## Cu$_2$MoO$_5$ (C2/m)
r2SCAN+U results
unit-cell volume (Z = 4): 428.8 Å³

## Cs$_3$YF$_7$ (Cm)
r2SCAN results
unit-cell volume: 498.5 Å³
number of formula units Z: 2

## ZrTiAu (I4mm)
HSE06 results
unit-cell volume: 113.8 Å³
number of formula units Z: 2

## CaRuO$_5$ (P2$_1$/c)
r2SCAN results
unit-cell volume: 765.5 Å³
number of atoms in the cell: 56

## Ir$_2$MnAl (Cmcm)
r2SCAN results
unit-cell volume (Z = 4): 219.4 Å³

## C$_{13}$H$_{11}$Br$_2$N$_2$Sb (Cm)
PET-MAD-S 1.6 (machine-learned potential) results
unit-cell volume (58 atoms): 765.1 Å³

## Cs$_2$MgPbAs$_2$ (P$\bar{4}$m2)
PET-MAD-S 1.6 (machine-learned potential) results
unit-cell volume: 208.0 Å³
number of atoms in the cell: 6

## Mg$_4$Ag$_3$Al (Im$\bar{3}$m)
r2SCAN results
unit-cell volume: 291.8 Å³
number of atoms in the cell: 16
volume per atom: 18.24 Å³